Simulation summary

DFT-r2SCAN predicts that Ca3Zn2As4 (#12) has a conventional cell volume of 399.8 Å³, a number of atoms in the cell of 18 and a volume per atom of 22.21 Å³.

DFT-PBEsol predicts that TaV3Rh4 (#139) has a conventional cell volume of 220.5 Å³ and a number of formula units Z of 2.

AM05 predicts that HfMoCu (#129) has a conventional cell volume of 94.37 Å³ and a number of formula units Z of 2.

r²SCAN+SOC gives Ti5NbAl2C4 (P3m1) a conventional cell volume of 153.4 Å³ and a number of atoms in the cell of 12.

DFT-PBE predicts that CoNi3V8 (#221) has a conventional cell volume (12 atoms) of 173.5 Å³ and a volume per atom of 14.46 Å³.

r²SCAN+SOC gives HfFeNiSi2 (#119) a conventional cell volume (10 atoms) of 132.5 Å³ and a volume per atom of 13.25 Å³.

PET-MAD-S 1.6 (machine-learned potential) predicts that Ge2SiN4 (#160) has a conventional cell volume (hexagonal axes, 42 atoms) of 390.5 Å³ and a volume per atom of 9.297 Å³.

DFT-r2SCAN gives Cs2RbMoO3F3 (#160) a conventional cell volume (hexagonal axes) of 600.9 Å³ and a number of atoms in the cell of 30.